At the r²SCAN+rVV10 level, CeNF (P4/nmm, tetragonal) shows a density of 6.62 g/cm³ and a cohesive energy of 6.22 eV/atom.
According to r2SCAN, Pd₇Cs₄H₄ (P3̄m1, trigonal) has a density of 6.71 g/cm³, an energy above competing phases of 37 meV/atom and a cohesive energy of 2.92 eV/atom.
According to r²SCAN+rVV10, Ta₃Li₁₁O₁₂F₂ (C2/m, monoclinic) has a density of 5.80 g/cm³, an energy above competing phases of 24 meV/atom and a cohesive energy of 5.60 eV/atom.
At the r2SCAN level, SiO2 (Cmc21) shows a density of 1.95 g/cm³, an energy above competing phases of 13 meV/atom and a cohesive energy of 6.46 eV/atom. Experiment gives SiO2 (amorphous, fused quartz glass) a density of 2.2 g/cm³ (293 K). Experiment gives SiO2 (phase not stated) a cohesive energy of 1864.9 kJ/mol (298 K).
According to r2SCAN, Mg₉CaO₁₀ (Pmmm, orthorhombic) has a density of 3.55 g/cm³, an energy above competing phases of 48 meV/atom and a cohesive energy of 5.24 eV/atom.
According to PBE, FeOCl-type TiOCl (Pmmn) has a density of 2.92 g/cm³, an energy above competing phases of 13 meV/atom, a cohesive energy of 5.61 eV/atom and a states at Fermi level of 0.60 per eV per atom. In the lab, it shows a density of 3.14 g/cm³ (orthorhombic).
According to r2SCAN, InSrLi₆ (R3̄m, rhombohedral) has a density of 2.05 g/cm³, an energy above competing phases of 49 meV/atom, a cohesive energy of 1.83 eV/atom and a states at Fermi level of 0.44 per eV per atom.
At the r²SCAN+rVV10 level, BiTlOF₂ (Pnma, orthorhombic) shows a density of 8.71 g/cm³, an energy above competing phases of 78 meV/atom and a cohesive energy of 3.79 eV/atom.
At the r2SCAN level, ZnCaO₂ (I4₁/amd, tetragonal) shows a density of 4.794 g/cm³, a mean distance to the nearest neighbour of 2.080 Å, a lattice constant a of 4.690 Å, a lattice constant c of 8.656 Å and a mean distance from the Ca site to its 6 nearest neighbours of 2.345 Å.
At the r2SCAN level, PtKGe (P2₁3, cubic) shows a density of 6.62 g/cm³, a cohesive energy of 3.94 eV/atom and a states at Fermi level of 0.53 per eV per atom.
According to PBEsol, Cs3KCl4 (Pm-3m) has a density of 3.079 g/cm³, a mean distance to the nearest neighbour of 3.394 Å, a lattice constant a of 6.787 Å, a mean distance from K to its 6 nearest neighbours of 3.394 Å and a mean distance from Cs to its 6 nearest neighbours of 3.394 Å.
At the r2SCAN level, SnHgLi₂ (Fm3̄m, cubic) shows a density of 7.44 g/cm³, an energy above competing phases of 17 meV/atom, a cohesive energy of 2.06 eV/atom and a states at Fermi level of 0.304 per eV per atom.
At the r²SCAN+U level, Cs2MgCrF6 (P4/mmm) shows a density of 4.90 g/cm³ and an energy above competing phases of 71 meV/atom.
At the r²SCAN+rVV10 level, TaO₃CN (C2/m, monoclinic) shows a density of 4.85 g/cm³, an energy above competing phases of 731 meV/atom and a cohesive energy of 6.18 eV/atom.
At the PBE level, TiCr₂O₆ (C2/c, monoclinic) shows a density of 4.17 g/cm³, an energy above competing phases of 63 meV/atom, a cohesive energy of 5.81 eV/atom and a states at Fermi level of 0.20 per eV per atom.
According to r²SCAN+rVV10, GdZnI5 (P4/n) has a density of 5.20 g/cm³, an energy above competing phases of 58 meV/atom and a cohesive energy of 3.03 eV/atom.
According to r2SCAN, Ga₄Sr (I4/mmm, tetragonal) has a density of 5.82 g/cm³, an energy above competing phases of -52 meV/atom, a cohesive energy of 3.11 eV/atom and a states at Fermi level of 0.18 per eV per atom.
According to r2SCAN, Rh₆CrV (P4/mmm, tetragonal) has a density of 11.08 g/cm³, an energy above competing phases of 16 meV/atom, a cohesive energy of 5.37 eV/atom and a states at Fermi level of 0.82 per eV per atom.
At the r²SCAN+rVV10 level, Cs2O (Pnnm) shows a density of 5.00 g/cm³, an energy above competing phases of 54 meV/atom and a cohesive energy of 2.61 eV/atom. Experimentally, Cs2O (R-3m) has a cohesive energy of 2.58 eV per atom (heats of formation). Experimentally, Cs2O (hexagonal, R-3m) has a density of 4.65 g/cm³ (298 K).
According to rev-vdW-DF2, TiOI (Pmmn, orthorhombic) has a density of 5.10 g/cm³, an energy above competing phases of 70 meV/atom and a states at Fermi level of 0.44 per eV per atom.
According to r2SCAN, YbYH3 (Fd-3m) has a density of 6.24 g/cm³, an energy above competing phases of 69 meV/atom, a cohesive energy of 3.25 eV/atom and a states at Fermi level of 0.68 per eV per atom.
According to r²SCAN+rVV10, CeNH (P4/nmm, tetragonal) has a density of 6.06 g/cm³ and a cohesive energy of 5.01 eV/atom.
According to r²SCAN+rVV10, Mn₃Co₂S₄Br₂ (P4̄m2, tetragonal) has a density of 3.91 g/cm³, an energy above competing phases of 44 meV/atom and a cohesive energy of 4.11 eV/atom.
According to r2SCAN, Os₄Re₃Nb₆Ta₅ (Cmmm, orthorhombic) has a density of 15.62 g/cm³, a cohesive energy of 7.76 eV/atom and a states at Fermi level of 0.37 per eV per atom.